Computed values

With r2SCAN, we obtain for rhombohedral Na3Tl(NO3)4 [No. 155] an average Na Bader charge of 0.91 e, an average Tl Bader charge of 0.88 e, an average N Bader charge of 0.90 e and an average O Bader charge of -0.60 e.
With r2SCAN with HSE06 band edges, we obtain for nitrogen-site oxygen in GaN (remark: further charges may be stable) a transition level ε(0/+) measured from the VBM of 3.17 eV and a transition level ε(0/+) measured down from the CBM of 0.03 eV. In experiments on GaN (P63mc), the defect level below the conduction band is 33.5 meV (for O, shallow donor, low temperature, two-electron transition photoluminescence). In experiments on GaN (wurtzite, P63mc), the defect level below the conduction band is 32.3 meV, or 0.0323 eV (single crystal, for O, 4.2 K, neutral donor binding energy, O on N site, from hydrogenic fit to measured excitations, two-electron satellite magneto-luminescence).
Calculations on triclinic C18H16S2 [No. 2] with r2SCAN+rVV10 yield a density of states effective mass for electrons of 5.6 m₀, an effective conduction band density of states (300 K) of 3.3e+20 cm⁻³, an E_CB2 − E_CB1 of 0.12 eV, a valence-band hole effective mass of 11 m₀, a density of states effective mass of holes of 8.1 m₀ and an effective valence band density of states (300 K) of 5.8e+20 cm⁻³.
With r2SCAN, we obtain for monoclinic BaPt(SO4)2 [No. 12] a V_zz at the Ba nucleus of -7.16 ×10²¹ V/m², a barium electric field gradient (EFG) asymmetry parameter of 0.14, a Ba quadrupolar coupling constant C_Q (absolute value) of 40.8 MHz, a highest Ba NQR frequency of 20.5 MHz, a V_zz at the S nucleus of -2.96 ×10²¹ V/m² and a sulfur electric field gradient (EFG) asymmetry parameter of 0.51.
Calculations on R-3m Bi2Te3(0001) on R-3 ZnGeO3(0001) with r2SCAN+rVV10 yield an interface separation energy of 0.432 J m⁻², a minimum distance across the interface d_min of 2.95 Å and a potential step due to the interface dipole of -0.534 eV.
With r2SCAN+rVV10 with HSE06 band edges, we obtain for a boron antisite on the selenium site in monoclinic Tl3BSe3 [No. 11] (4f position, fractional coordinates 0.25, 0.58, 0.17, optimal growth conditions for forming this defect) (remark: From another starting structure this defect rearranged the whole cell, so a lower form exists, its energies are upper limits, and its levels may be wrong) a formation energy at the VBM for charge state +3 of 3.67 eV, a formation energy at the VBM for charge state +2 of 3.82 eV, a formation energy at the VBM for charge state +1 of 3.65 eV, a formation energy at the VBM for charge state -1 of 5.17 eV, a formation energy at the VBM for charge state -2 of 6.59 eV and a formation energy at the VBM for charge state -3 of 8.00 eV.
With r2SCAN, we obtain for orthorhombic Cu14GeSi [No. 38] a D(E_F) of 0.28 per eV per atom.
Calculations on tetragonal CsInSnBr4 [No. 107] with r2SCAN+rVV10 yield an energy separation ΔE to the next valence band of 1.98 eV.
With r2SCAN, we obtain for monoclinic LaSi5 [No. 12] a bulk modulus B_0 of 61 GPa.
With r2SCAN, we obtain for tetragonal FeInTh2PO5 [No. 129] a G of 52 GPa and an elastic modulus of 139 GPa.
With HSE06, we obtain for orthorhombic Ac2MgMnS5 [No. 36] a calculated minimum direct band gap of 2.39 eV and a calculated band gap with SOC of 2.19 eV.
With r2SCAN, we obtain for tetragonal Y2Cu2O2SeS [No. 99] a maximum thickness-shear electromechanical coupling coefficient k² of 2.5 %, a maximum effective transverse piezoelectric coefficient e_31,f of 0.40 C/m2 and a largest energy harvesting figure of merit e_31,f²/ε of 0.9 GPa.